DFT results

- Zn2ZrGe2 in Cmcm, orthorhombic, (110) facet, 11.2 Å slab: BLYP average DOS within approximately ±0.2 eV of the Fermi level 0.398 states/eV per atom
- tetragonal TlSe: rVV10 sound velocity, longitudinal 2.36 km/s, speed of sound (shear) 1.24 km/s, Debye temperature 132 K [observed: Debye temperature = 180 K (tetragonal)]
- Y5Si2.25In0.75 in P6_3/mcm, hexagonal, chemically disordered alloy: r2SCAN meta-GGA energy of mixing 12.9 meV atom⁻¹, regular solution parameter Ω 0.183 eV per shared site, calculated density 4.76 g/cm3, relative volume of mixing ΔV_mix/V_Vegard 0.1 %
- YAuPb in F-43m, cubic: r2SCAN + spin-orbit coupling (remark: The undoped crystal's own electrons and holes change the coefficient by 10 μV/K or more up to 10²⁰ per cm³ at 300 K, up to 10²⁰ at 600 K and up to 10²⁰ at 900 K, and the second set's often at heavier doping and lower temperature too. Those values, of which some even have their sign reversed, hang on the overlap, and on giving electrons and holes the same relaxation time. r2SCAN can close a real gap. HSE06 gives these bands no gap) intrinsic S at T = 300 K (DOS scattering model) 55 μV K⁻¹, intrinsic S at T = 600 K (DOS scattering model) 41 μV K⁻¹, intrinsic S at T = 900 K (DOS scattering model) 30 μV K⁻¹
- Lu2WO6 in P2_12_12_1, orthorhombic: r2SCAN meta-GGA ⟨ħω_LO⟩ 70 meV
- Y2MgVO6 in P21/c: r2SCAN+U electron DOS effective mass 17 m0, N_C (300 K) 1.7e+21 per cm³, separation between the lowest conduction band and the next one of the same spin 0.00 eV, hole eff. mass 16 m0, density of states effective mass of holes 14 m0, hole effective density of states (Nv) at 300 K 1.3e+21 per cm³
- Ti3C2 MXene in P63/mmc: r2SCAN meta-GGA atomic volume 12.3 Å³/atom
- a-Te-Sb-Ge-Se (29 at.% Sb, 20 at.% Ge and 7 at.% Se, balance Te): r2SCAN+rVV10 (remark: a learned potential made the glass) mass density (ρ) 5.73 g/cm3
- NbOBr3 in P-42_1m, tetragonal: r2SCAN+rVV10 E_f -1.57 eV per atom [observed: NbOBr3 (phase not stated): formation enthalpy = -1.555 eV/atom (298 K)]
- LN-type ZnSnO3: G0W0 with spin-orbit coupling calculated E_g 3.56 eV [observed: band gap = 3.4 eV]
- KCuAm2Se4 in Cmcm, orthorhombic: r2SCAN+rVV10 absolute value of the nuclear quadrupole coupling constant of copper 8.61 MHz, highest-frequency Cu NQR line 4.84 MHz
- YMgRh2 in P4/mmm: r2SCAN meta-GGA density of states at the Fermi level 0.35 per eV per atom
- Fe6O7F5 in C2, at 300 K: r2SCAN+U third-order anharmonic force in classically sampled thermal configurations as a percent of the harmonic force 16, 100 × τ_4ph⁻¹/τ_total⁻¹ for heat-carrying modes 8, percent of lattice heat conduction due to interband phonon tunneling 11
- Nb6ZnSn in Cmmm, orthorhombic: r2SCAN meta-GGA (remark: metallic, and in good metals electrons carry most of the heat) Pugh's ratio B/G 2.93, v_l 5.33 km/s, transverse wave speed c_T 2.58 km/s, average speed of sound 2.90 km/s, Debye temperature 331 K, κ_min 0.85 W m⁻¹ K⁻¹
- Zr3Re3Si2B in P-62m, hexagonal: r2SCAN meta-GGA atomic volume 15.2 Å³/atom
- In4GaAs4Sb in I-4m2, tetragonal, biaxial ε_∥ = -0.75%, (001) plane: PBE0 calculated lowest direct bandgap 0.769 eV